Calculated properties

crystal & symmetry & method & result \\
\hline
C12H11BrN2O & P-1 & r²SCAN+rVV10 & DOS effective mass m$_d$* of the conduction band 2.3 mₑ; conduction band effective density of states N$_c$ at 300 K 8.7e+19 per cm³; energy distance from the lowest conduction band to the next 0.37 eV; hole effective mass 6.6 mₑ; hole DOS effective mass 7.6 mₑ; effective DOS N$_v$ (T = 300 K) 5.3e+20 per cm³ \\
Na$_2$ReN$_3$ & No. 36 & DFT (r2SCAN) & DOS effective mass m$_d$* of the conduction band 4.4 mₑ; conduction band effective density of states N$_c$ at 300 K 2.3e+20 per cm³; energy distance from the lowest conduction band to the next 0.58 eV; hole effective mass 6.3 mₑ; hole DOS effective mass 16 mₑ; effective DOS N$_v$ (T = 300 K) 1.7e+21 per cm³ \\
GaRuO$_4$ & No. 14 & DFT (r2SCAN) & DOS effective mass m$_d$* of the conduction band 7.1 mₑ; conduction band effective density of states N$_c$ at 300 K 4.7e+20 per cm³; energy separation to the next conduction band of the same spin 0.00 eV; hole effective mass 3.2 mₑ; hole DOS effective mass 11 mₑ; effective DOS N$_v$ (T = 300 K) 8.6e+20 per cm³ \\
Na$_2$PtRh$_2$O$_6$ & No. 12 & DFT (r2SCAN) & DOS effective mass m$_d$* of the conduction band 2.2 mₑ; conduction band effective density of states N$_c$ at 300 K 7.9e+19 per cm³; energy distance from the lowest conduction band to the next 0.24 eV; hole effective mass 6.3 mₑ; hole DOS effective mass 17 mₑ; effective DOS N$_v$ (T = 300 K) 1.7e+21 per cm³ \\
monoclinic BaCO3 & P21/m & DFT (r2SCAN) & DOS effective mass m$_d$* of the conduction band 1.8 mₑ; conduction band effective density of states N$_c$ at 300 K 6.3e+19 per cm³; energy distance from the lowest conduction band to the next 0.57 eV; hole effective mass 3.0 mₑ; hole DOS effective mass 3.6 mₑ; effective DOS N$_v$ (T = 300 K) 1.7e+20 per cm³ \\
Ag$_3$ClF$_3$ & No. 2 & DFT (r2SCAN) & DOS effective mass m$_d$* of the conduction band 8.1 mₑ; conduction band effective density of states N$_c$ at 300 K 5.8e+20 per cm³; energy separation to the next conduction band of the same spin 1.40 eV; hole effective mass 3.2 mₑ; hole DOS effective mass 5.0 mₑ; effective DOS N$_v$ (T = 300 K) 2.8e+20 per cm³ \\
Cs$_2$S$_2$O$_3$·H$_2$O & No. 12 & DFT (r2SCAN) & DOS effective mass m$_d$* of the conduction band 5.2 mₑ; conduction band effective density of states N$_c$ at 300 K 3e+20 per cm³; energy distance from the lowest conduction band to the next 0.32 eV; hole effective mass 21 mₑ; hole DOS effective mass 17 mₑ; effective DOS N$_v$ (T = 300 K) 1.7e+21 per cm³ \\
CsNpVO$_6$ & No. 74 & DFT (r2SCAN) & DOS effective mass m$_d$* of the conduction band 2.4 mₑ; conduction band effective density of states N$_c$ at 300 K 9.1e+19 per cm³; energy separation to the next conduction band of the same spin 0.00 eV; hole DOS effective mass 40 mₑ; effective DOS N$_v$ (T = 300 K) 6.4e+21 per cm³; splitting between the top valence band and the next same-spin band 0.00 eV \\